Calculated properties

compound & symmetry & case & theory & remark & result \\
\hline
HgGeS & P3m1, no. 156 & n-type conduction & r²SCAN + SOC & The undoped crystal's own electrons and holes change the coefficient by 10 μV/K or more up to 10¹⁹ per cm³ at 900 K, and the second set's often at heavier doping and lower temperature too. Those values hang on the gap, and on giving electrons and holes the same relaxation time. r2SCAN usually makes a gap too narrow. HSE06 gives these bands a gap of 0.94 eV & thermoelectric power (TEP) at 300 K with doping of 1e+18 per cubic centimetre -433 μV K⁻¹; thermoelectric power (TEP) at 300 K with doping of 1e+19 per cubic centimetre -240 μV K⁻¹; thermoelectric power (TEP) at 300 K with doping of 1e+20 per cubic centimetre -83 μV K⁻¹; thermoelectric power (TEP) at 300 K with doping of 1e+21 per cubic centimetre -28 μV K⁻¹ \\
Sc2ZrN2 & R-3m & (11-20) surface, 9.6 Å film & PET-OMat-S (machine-learned potential) & - & surface formation energy 1.69 J/m² \\
ScTiIr & P-62m, no. 189 & - & r2SCAN & - & V$_{zz}$(Sc) 1.62 ×10²¹ V/m²; EFG asymmetry parameter η at the Sc site 0.51; abs(C$_Q$) for Sc 8.62 MHz; highest nuclear quadrupole resonance frequency of scandium 1.80 MHz; V$_{zz}$(Ti) -2.76 ×10²¹ V/m²; EFG asymmetry parameter η at the Ti site 0.07 \\
ScRhCuGa & F-43m, no. 216 & - & r2SCAN & - & Sc 3d PDOS at E$_F$ (states/eV/Sc atom) 0.60; Rh 4d PDOS at E$_F$ (states/eV/Rh atom) 0.58; Cu 3d PDOS at E$_F$ (states/eV/Cu atom) 0.15; Ga 4s PDOS at E$_F$ (states/eV/Ga atom) 0.053; Ga 4p PDOS at E$_F$ (states/eV/Ga atom) 0.51 \\
Cu4P3Se4 & P-1 & - & r²SCAN + SOC & - & magnitude of the valence-band spin splitting 0.00 meV; valence-band linear Rashba/Dresselhaus spin-splitting coefficient 0.00 eV Å; CB spin splitting 0.00 meV; CB spin-splitting coefficient α 0.00 eV Å \\
Pnma CoB(210) on Pnma CaSnO3(010) & - & - & r²SCAN+rVV10 & - & shortest interfacial contact distance 1.45 angstrom; interfacial dipole energy 0.623 eV \\
K$_3$OsH$_7$ & Fmm2, no. 42 & - & r2SCAN & - & number of 3p electrons per potassium atom in filled states 6.0; centre of gravity of the occupied K 3p states with respect to the top of the valence band -14.00 eV; number of 5d electrons per osmium atom in filled states 7.3; centre of gravity of the occupied Os 5d states with respect to the top of the valence band -1.77 eV; number of 1s electrons per hydrogen atom in filled states 1.3; centre of gravity of the occupied H 1s states with respect to the top of the valence band -3.17 eV \\
Na$_3$Cu(AsO$_4$)(CO$_3$) & P2$_1$/m, no. 11 & - & r²SCAN+U & - & V/N 12.0 Å³ per atom \\